Calculated properties

According to r2SCAN+rVV10, tetragonal ZnFeSe₂ [P-4m2] (remark: not the ground state) has a magnetic moment of 4.0 μB per formula unit.